DFT results

Formula; Theory; Remark; κ_AF(300 K) [W/(m K)]; Thermal diffusivity κ/(ρc) at room temperature [mm²/s]
amorphous Zn55Sn21Ga13Al11 oxide; r2SCAN+rVV10; "a learned potential made the glass; this method failed its lab check; its conductivities tend to be low"; 0.793; 0.301
amorphous Hf57Ti23Mg20 oxide; r2SCAN+rVV10; "a learned potential made the glass; this method failed its lab check; its conductivities tend to be low"; 0.869; 0.336
glassy Ta-Si-La-O (cation ratio Ta:Si:La = 79:12:9); r2SCAN+rVV10; "a learned potential made the glass; this method failed its lab check; its conductivities tend to be low"; 0.651; 0.309
glassy In-Zn-Al-O (cation ratio In:Zn:Al = 79:11:10); r2SCAN+rVV10; "a learned potential made the glass; this method failed its lab check; its conductivities tend to be low"; 0.773; 0.307
glassy hafnium yttrium silicon oxide (Hf0.74Y0.15Si0.11O1.925); r2SCAN+rVV10; "a learned potential made the glass; this method failed its lab check; its conductivities tend to be low"; 0.790; 0.323
glassy yttrium silicon zirconium oxide (Y0.5Si0.29Zr0.21O1.75); r2SCAN+rVV10; "a learned potential made the glass; this method failed its lab check; its conductivities tend to be low"; 0.808; 0.356
amorphous Hf83Pb12Si5 oxide; r2SCAN+rVV10; "a learned potential made the glass; this method failed its lab check; its conductivities tend to be low"; 0.721; 0.302
glassy La22.9Zr15.3O55.6N6.2; r2SCAN+rVV10; "a learned potential made the glass; this method failed its lab check; its conductivities tend to be low"; 0.776; 0.352